{"compound": "FeB-type SiTi", "space_group": "#62", "method": "DFT-r2SCAN", "conventional cell volume (8 atoms) [Å³]": 117.9}
{"compound": "HfPd2Cu", "space_group": "P4/mmm", "method": "DFT-r2SCAN", "conventional cell volume (4 atoms) [Å³]": 61.46}